Computed values

We ran r2SCAN on rhombohedral KLuS2 in #166 (600 K) and found that its median mean free path of heat carriers is 13 nm, its median group speed of heat-conducting phonon modes is 2.3 km s⁻¹ and its median lifetime of the phonons responsible for heat conduction is 5.5 ps.
When tetragonal Fe2NiGaN in #123 is calculated with r2SCAN, the bare intraband plasma frequency ħω_p is 2.48 eV, the lowest principal unscreened plasma frequency is 2.21 eV, the lowest plasmon energy ħω_pl is 16.00 eV, the fraction of incident sunlight absorbed by an opaque specimen is 50 %, the T_vis of a 10 nm film is 23 % and the spectral width of the hyperbolic regime is 0.00 eV.
When hexagonal SmMgGa in #189 is calculated with r²SCAN + spin-orbit coupling (remark: The undoped crystal's own electrons and holes change the coefficient by 10 μV/K or more up to 10²⁰ per cm³ at 300 K, up to 10²¹ at 600 K and up to 10²¹ at 900 K, and the second set's often at heavier doping and lower temperature too. Those values, of which some even have their sign reversed, hang on the overlap, and on giving electrons and holes the same relaxation time. r2SCAN can close a real gap. In the DFT code and without spin-orbit coupling, HSE06 gives these bands no gap), the undoped electrical conductivity over relaxation time along the a axis at 300 K is 18 ×10¹⁸ per Ω m s, the undoped electrical conductivity over relaxation time along the a axis at 600 K is 20 ×10¹⁸ per Ω m s, the undoped electrical conductivity over relaxation time along the a axis at 900 K is 24 ×10¹⁸ per Ω m s, the undoped conductivity σ along lattice vector c divided by scattering time τ at 300 K is 57 ×10¹⁸ per Ω m s, the undoped conductivity σ along lattice vector c divided by scattering time τ at 600 K is 59 ×10¹⁸ per Ω m s and the undoped conductivity σ along lattice vector c divided by scattering time τ at 900 K is 66 ×10¹⁸ per Ω m s.
When MnPaPu2O8 in Cmm2 is calculated with r²SCAN+U, the Mn magnetic moment is 4.25 Bohr magnetons.
We ran r2SCAN on Ca3Y3Ge4 in Amm2 and found that its ρ × λ (worst axis) is 111 ×10⁻¹⁶ Ω m².
We ran HSE06 on the (001) surface of Ba2TiO4 in P21/c (ending in Ba over O, from the bulk band edges) and found that its surface ionization potential is 5.0 eV.
When F_i diffusion in zircon-type HfSiO4 (singly negative) is calculated with HSE06 (remark: In this method r2SCAN's two structures are level within 0.03 eV, so they probably aren't its own minimum and saddle, and its own barrier may be higher; this method missed its lab check), the migration energy along the [0 0 1] direction is 0.01 eV.
When hexagonal BaTa3Se6 in #193 is calculated with r²SCAN+rVV10, the Fermi-level DOS projected onto Ba 5d orbitals (per eV per Ba atom) is 0.15, the Fermi-level DOS projected onto Ta 5d orbitals (per eV per Ta atom) is 1.00 and the Fermi-level DOS projected onto Se 4p orbitals (per eV per Se atom) is 0.093.
We ran r2SCAN on orthorhombic CoGe2 in #64 (600 K) and found that its median mean free path of heat carriers is 12 nm, its median group speed of heat-conducting phonon modes is 2.9 km s⁻¹ and its median lifetime of the phonons responsible for heat conduction is 3.4 ps.
We ran r2SCAN on orthorhombic Pr3BiO7 in #63 and found that its ΔE(VB1–VB2) is 0.00 eV.
When monoclinic MgCd2Te3 in #9 is calculated with HSE06, the calculated min. direct gap is 2.185 eV.
When a Cr atom occupying a Sb lattice site in triclinic Bi3SbO7 in #2 (1a site at (0, 0, 0)) is calculated with r²SCAN with HSE06 band edges, the PL FWHM (300 K, electron capture, initial charge -1) is 0.61 eV.
When tetragonal CaPd6Au2 in #136 is calculated with r2SCAN, the density of states at the Fermi level is 0.77 per eV per atom.
When cubic Cu3Ir4O12 in #204 is calculated with r²SCAN, with independent particles, the k_film(365 nm) is 1.21 and the 365 nm refractive index (RI) of the film is 2.40.
We ran r2SCAN on trigonal B2Al4Sb5As in #156 and found that its min. optical phonon freq. at Γ (imag. as negative) is 37.99 cm-1.
When NaBa2YTe4 in P2/m is calculated with r²SCAN+rVV10, the E_above_hull is 67 meV per atom, the E_coh is 4.27 eV atom⁻¹, the ρ_calc is 5.09 g/cm^3 and the spin-orbit-corrected formation energy per atom is -1.771 eV atom⁻¹.
When orthorhombic Rb5YO4 in #59 is calculated with r²SCAN+rVV10, the ΔE(VB1–VB2) is 0.00 eV.
We ran r2SCAN on tetragonal MgZr2Ti(1 0 1) surface in #123 (top layer a half layer of Ti, then Zr) and found that its E_surf is 1.6 J m-2.
When hexagonal SrHg2 in #191 is calculated with r2SCAN, the elastic modulus c11 is 78.9 GPa, the elastic modulus c12 is 41.5 GPa, the elastic modulus c13 is 21.3 GPa, the elastic modulus c33 is 38.8 GPa and the elastic modulus c44 is 12.2 GPa.
We ran TASK on tetragonal Hg3BeSe4 in #121 and found that its calculated VBM–CBM gap is 0.8 eV.
When the Al0.875Ga0.125As0.0625Sb0.9375/Zn0.9375Hg0.0625Te heterojunction, pseudomorphic on GaSb(110) is calculated with HSE06 + spin-orbit coupling (remark: this method failed a lab check: barrier for electrons), the conduction band discontinuity ΔEc (positive if higher in Zn0.9375Hg0.0625Te) is -0.041 eV.
We ran r2SCAN on Cs2CuF4 in Cmce and found that its net magnetization is 0.1 μ_B/atom.
When monoclinic BiCl in #12 is calculated with r²SCAN+rVV10 shifted to the HSE06 gap, the refractive index (589 nm, nearly ⊥ bc plane) is 2.77, the nb(589 nm) is 3.02 and the refractive index at 589 nm at 4° to the c axis is 4.26.
We ran r²SCAN with HSE06 band edges on a N atom occupying a S lattice site in orthorhombic Cu2ZnSiS4 in #31 (2a site (0, 0.68, 0.34), most favorable growth conditions for the defect) (remark: further charges may be stable) and found that its formation energy with the Fermi level at midgap is 1.71 eV.